Formula; Symmetry; Case; Theory; Remark; Result
TiNbSe4; P2/m; -; r2SCAN+rVV10; -; V/N 22 A^3/atom
orthorhombic Sn6Sc5Y5; Amm2, no. 38; -; r2SCAN; -; "Y 4d orbital occupancy per atom 2.1; occupied Y 4d band centre relative to E_F -1.55 eV; Sc 3d orbital occupancy per atom 1.8; occupied Sc 3d band centre relative to E_F -1.51 eV; Sn 5s orbital occupancy per atom 1.4; occupied Sn 5s band centre relative to E_F -7.59 eV"
monoclinic FeCs5O4; P21/c, no. 14; (010) facet, top layer Cs, then Cs and Cs, from the bulk band edges; HSE06; The ionisation energy lies outside the usual range, so it may be wrong; conduction band minimum below the vacuum level -0.8 eV
hexagonal Al3ZnLa3Ge2; P-62m, no. 189; -; r2SCAN; -; "real part of the dielectric function at 633 nm 3.1; imaginary permittivity ε″ at 633 nm 29"